ScBiS₃ [R3c, #161], uniaxial [11̄00] strain of +1.6% by hybrid DFT (HSE06) -> minimum optical phonon frequency ω_min at the Γ point (imaginary modes negative) 41.85 cm^-1
Si5C3 [R3m], -1% uniaxial strain along [0001] by DFT (PBEsol) -> minimum optical phonon frequency ω_min at the Γ point (imaginary modes negative) 82.14 cm^-1
A15 V₃Al by DFT (r2SCAN) (remark: doubtful) -> minimum optical phonon frequency ω_min at the Γ point (imaginary modes negative) 61.62 cm^-1
Cs₂BaCd₂Se₄ [C2/m, #12], uniaxial ε_[100] = +3.6%, ε⊥ = 0 by DFT (r2SCAN) -> minimum optical phonon frequency ω_min at the Γ point (imaginary modes negative) 32.85 cm^-1, ε∞ (isotropic average) 4.433, direction-averaged n(0) 2.106
Pb2MgSSe2 [Imm2], on the lattice of Pb2CdSSe2 by PET-MAD-S 1.6 (machine-learned potential) -> minimum optical phonon frequency ω_min at the Γ point (imaginary modes negative) -27.88 cm^-1
RbNaO₆ [C2/m, #12] by DFT (r2SCAN) -> minimum optical phonon frequency ω_min at the Γ point (imaginary modes negative) -95.71 cm^-1
NbCuNi₆ [Cmmm, #65], at a pressure of 8 GPa by DFT (r2SCAN) -> minimum optical phonon frequency ω_min at the Γ point (imaginary modes negative) 95.54 cm^-1
KLaO₂ [P6₃/mmc, #194] by MACE-MPA-0 (machine-learned potential) -> minimum optical phonon frequency ω_min at the Γ point (imaginary modes negative) 35.01 cm^-1